r²SCAN with HSE06 band edges run on double perovskite Cs2NaScF6, O substituting for F (OF) finished: (2+/+) level's depth below the conduction band minimum = 9.13 eV, (+/0) level relative to the valence band maximum = 1.81 eV, (+/0) level's depth below the conduction band minimum = 7.64 eV, (0/−) level relative to the valence band maximum = 4.59 eV, (0/−) level's depth below the conduction band minimum = 4.85 eV